Formula & Space group & Case & Method & Result \\
\hline
K3CuSi4 & Ama2 & - & a learned potential, harmonic, on a structure that the potential relaxed and DFT didn't & edge ratio ν$_{high}$/ν$_{low}$ of the lowest-lying vibrational band gap predicted by an ML potential (1 for a gapless spectrum) 1.38; E$_{ZP}$ (ML potential) 32.9 meV atom⁻¹; vibrational entropy at 298 K from a machine-learning potential 289.6 J/(mol K) \\
BaTl$_{2}$Se$_{4}$ & I422 & element: Ba & PET-OMAD, harmonic (on a structure that the potential relaxed and DFT didn't) & edge ratio ν$_{high}$/ν$_{low}$ of the lowest-lying vibrational band gap predicted by an ML potential (1 for a gapless spectrum) 1.19; E$_{ZP}$ (ML potential) 18.8 meV atom⁻¹; vibrational entropy at 298 K from a machine-learning potential 333.2 J/(mol K); MLIP harmonic C$_{V}$(298 K) 170.1 J/(mol K); barium phonon band centre from a machine-learned interatomic potential 73 cm⁻¹; single-axis rms vibrational amplitude of barium at 298 K with a machine learning interatomic potential 0.134 Å \\